Calculated properties

Within HSE06, Cu2La2CaO6 [I4/mmm] is found to have a highest Cu on-site moment magnitude within atom-centered spheres of 0.67 μB.